First-principles data

| Formula | Space group | Case | Theory | Result |
|---|---|---|---|---|
| KTiS₂ | P3̄m1 | - | WC | elastic constant C13 38.66 GPa; elastic constant C33 147.3 GPa; elastic constant C44 38.75 GPa; Poisson's ratio (Hill average) 0.254; longitudinal speed of sound in a polycrystal 6.164 km/s; transverse speed of sound in a polycrystal 3.541 km/s |
| TaIrCo₂ | P4/mmm | - | DFT (PBEsol) | elastic constant C13 204.5 GPa; elastic constant C33 440.7 GPa; elastic constant C44 204.8 GPa; Poisson's ratio (Hill average) 0.268; longitudinal speed of sound in a polycrystal 5.676 km/s; transverse speed of sound in a polycrystal 3.196 km/s |
| Hf2CuAl | P4/mmm | - | DFT (r2SCAN) | elastic constant C13 108.0 GPa; elastic constant C33 167.6 GPa; elastic constant C44 72.79 GPa; Drude plasma energy (mean over directions) 4.203 eV; Drude plasma energy (in the basal plane) 4.551 eV; resistivity times mean free path, ρλ (mean over directions) 12.95 10⁻¹⁶ Ω m² |
| HfTiGe2 | P4/mmm | - | DFT (PBEsol) | elastic constant C13 37.27 GPa; elastic constant C33 286.1 GPa; elastic constant C44 14.46 GPa; Drude plasma energy (mean over directions) 2.477 eV; Drude plasma energy (in the basal plane) 2.483 eV; Drude plasma energy (along c) 2.466 eV |
| BaAlGa | P6̄m2 | - | DFT (PBEsol) | elastic constant C13 17.43 GPa; elastic constant C33 64.12 GPa; elastic constant C44 25.01 GPa; Drude plasma energy (mean over directions) 2.656 eV; Drude plasma energy (in the basal plane) 2.995 eV; Drude plasma energy (along c) 1.792 eV |
| AgCuSn₂ | P3̄m1 | - | DFT (r2SCAN) | elastic constant C13 49.45 GPa; elastic constant C33 119.1 GPa; elastic constant C44 35.41 GPa; Drude plasma energy (mean over directions) 7.561 eV; Drude plasma energy (in the basal plane) 8.128 eV; Drude plasma energy (along c) 6.273 eV |
| hexagonal vanadium diboride | - | - | DFT (r2SCAN) | elastic constant C13 124.9 GPa; elastic constant C33 512.3 GPa; elastic constant C44 235.2 GPa; Drude plasma energy (mean over directions) 6.153 eV; Drude plasma energy (in the basal plane) 5.792 eV; Drude plasma energy (along c) 6.818 eV |
| NbTiCN | P3m1 | - | DFT (PBEsol) | elastic constant C13 171.5 GPa; elastic constant C33 615.1 GPa; elastic constant C44 140.7 GPa; Drude plasma energy (mean over directions) 4.098 eV; Drude plasma energy (in the basal plane) 4.124 eV; Drude plasma energy (along c) 4.046 eV |
| NbTaW₂ | P4/mmm | - | DFT (PBE) | elastic constant C13 176.6 GPa; elastic constant C33 366.9 GPa; elastic constant C44 71.10 GPa; Poisson's ratio (Hill average) 0.350; longitudinal speed of sound in a polycrystal 4.696 km/s; transverse speed of sound in a polycrystal 2.255 km/s |
| InBPSb | R3m | +3% equibiaxial strain in (0001) | DFT (PBEsol) | elastic constant C13 28.90 GPa; elastic constant C33 163.6 GPa; elastic constant C44 36.95 GPa; energy relative to the unstrained cell 18.35 meV/atom; mean in-plane stress, positive in tension 4.467 GPa; Poisson's ratio (Hill average) 0.220 |
| ScInN₂ | P4/mmm | - | DFT (PBEsol) | elastic constant C13 128.1 GPa; elastic constant C33 309.9 GPa; elastic constant C44 130.1 GPa; Poisson's ratio (Hill average) 0.242; longitudinal speed of sound in a polycrystal 7.367 km/s; transverse speed of sound in a polycrystal 4.295 km/s |
| GaAlN2 | R3m | - | DFT (PBEsol) | elastic constant C13 84.62 GPa; elastic constant C33 414.4 GPa; elastic constant C44 95.56 GPa; Poisson's ratio (Hill average) 0.259; Vickers hardness (empirical estimate) 16.91 GPa; longitudinal speed of sound in a polycrystal 8.526 km/s |
| B₂NP | P4̄m2 | -0.5% equibiaxial strain in (001) | DFT (PBEsol) | elastic constant C13 128.8 GPa; elastic constant C33 489.5 GPa; elastic constant C44 243.7 GPa; energy relative to the unstrained cell 0.698 meV/atom; mean in-plane stress, positive in tension -2.588 GPa; Poisson's ratio (Hill average) 0.159 |
| TaNb2 | I4/mmm | - | DFT (r2SCAN) | elastic constant C13 145.6 GPa; elastic constant C33 268.9 GPa; elastic constant C44 33.63 GPa; Drude plasma energy (mean over directions) 8.212 eV; Drude plasma energy (in the basal plane) 8.497 eV; Drude plasma energy (along c) 7.611 eV |
| MgZnO₂ | P6̄m2 | -2% equibiaxial strain in (0001) | DFT (PBEsol) | elastic constant C13 101.0 GPa; elastic constant C33 199.1 GPa; elastic constant C44 80.36 GPa; energy relative to the unstrained cell 8.073 meV/atom; mean in-plane stress, positive in tension -5.554 GPa; Poisson's ratio (Hill average) 0.357 |
| TiAgRu₂ | I4̄m2 | - | DFT (PBEsol) | elastic constant C13 180.0 GPa; elastic constant C33 320.8 GPa; elastic constant C44 132.4 GPa; Drude plasma energy (mean over directions) 3.828 eV; Drude plasma energy (in the basal plane) 4.140 eV; Drude plasma energy (along c) 3.111 eV |